DFT results

| Formula | Space group | Method | Remark | Result |
|---|---|---|---|---|
| Sb3Br2F16 | C2/c | r2SCAN+rVV10 | - | volume of the conventional unit cell 1343 Å³; number of formula units Z 4; volume per atom 15.99 Å³ |
| La5Ge3 | P63/mcm | vdW-DF2 | - | cell volume V (16 atoms) 528.6 Å³ |
| MgNb2O6 | Pbcn | HSEsol | - | unit-cell volume 398.2 Å³; number of formula units Z 4 |
| MgSnP2O8 | C2/m | DFT-PBEsol | - | unit-cell volume (24 atoms) 274.8 Å³; volume per atom 11.45 Å³ |
| Al2BP3 | P3m1 | PET-OMat-S (machine-learned potential) | - | volume of the unit cell (Z = 1) 106.8 Å³ |
| CuAsS | P-3m1 | DFT-r2SCAN | - | volume of the unit cell 115.3 Å³; number of formula units Z 2 |
| Sc4Sb2PS | P2/m | DFT-r2SCAN | - | volume of the unit cell (8 atoms) 173.0 Å³; volume per atom 21.62 Å³ |
| tetragonal SrSnO3 | I4/mcm | DFT-PBEsol | - | unit cell volume (20 atoms) 275.5 Å³; volume per atom 13.77 Å³ |
| 2H-TaS2 | - | optB88-vdW | - | cell volume V (Z = 2) 117.4 Å³ |
| Cs2InBiI6 | R-3 | DFT-HSE06 | - | volume of the conventional unit cell (hexagonal axes, Z = 3) 1508 Å³; volume per atom 50.27 Å³ |
| CrMoN2 | P3m1 | DFT-PBE | doubtful | volume of the conventional unit cell (8 atoms) 73.22 Å³ |
| Y2AgHgGa4Al2 | C222 | vdW-DF3-opt2 | - | unit-cell volume (Z = 2) 386.5 Å³ |